Simulation summary

With MACE-MPA-0 (machine-learned potential), we obtain for SnSiC2 [No. 156] a unit cell volume of 107.6 Å³, a number of formula units Z of 2 and a volume per atom of 13.46 Å³.
With r2SCAN, we obtain for AgBaO3 [No. 221] a volume of the conventional unit cell (Z = 1) of 70.15 Å³.
Calculations on TiSiO4 [No. 3] with PBEsol yield a unit cell volume (18 atoms) of 285.8 Å³.
Calculations on melilite-type Sr2MnGe2O7 with r²SCAN+U yield a cell volume (24 atoms) of 366.0 Å³ and a volume per atom of 15.25 Å³.
With optB88-vdW, we obtain for Ba2HfPbO6 [No. 87] a unit cell volume of 312.4 Å³ and a number of atoms in the cell of 20.
With PBEsol+D3(BJ), we obtain for SrCaMgTe3 [No. 15] a volume of the conventional unit cell of 718.2 Å³, a number of atoms in the cell of 24 and a volume per atom of 29.93 Å³.
Calculations on Ba3In2Sn2 [No. 71] with r2SCAN yield a volume of the conventional unit cell (14 atoms) of 538.6 Å³.
Calculations on Fr3H2Cl [No. 164] with r²SCAN+rVV10 yield a conventional cell volume (6 atoms) of 219.3 Å³.
With EAM (force field), we obtain for Co [Fm-3m] a conventional cell volume (4 atoms) of 44.69 Å³.
With PBE, we obtain for ReO3-type WO3 a cell volume (4 atoms) of 55.86 Å³.
With HSE06+D3(BJ), we obtain for HfTe2 [P63/mmc] a unit-cell volume (Z = 2) of 172.0 Å³.
With r²SCAN+rVV10, we obtain for Hg2SbPO4I2 [No. 6] a cell volume (Z = 1) of 213.8 Å³.